Calculated properties

crystal; space group; functional; result
V2B; I4/mcm; r²SCAN; "modulus of rigidity (G) 208 GPa; E-modulus 490 GPa"
RbRhSe2; R-3m; r2SCAN shifted to the HSE06 gap; "long-wavelength index of refraction 3.08; ion-clamped dielectric constant 9.47; n(589 nm) 4.19; birefringence in the long-wavelength limit 0.656; Δn at 589 nm 1.572; direct absorption edge (α = 1 μm⁻¹) 1.88 eV"